BaCd₂Zn₄ in I4/mmm by DFT-r2SCAN => conventional cell volume 289.7 Å³, number of formula units Z 2
LiYAuTl in F4̄3m by DFT-PBEsol => volume of the conventional unit cell (16 atoms) 315.3 Å³
C15b-type YbCu₄In by DFT-PBE => unit cell volume (24 atoms) 381.1 Å³
Ag₃FeO₄ in I4̄2m by r²SCAN+U => cell volume (16 atoms) 235.0 Å³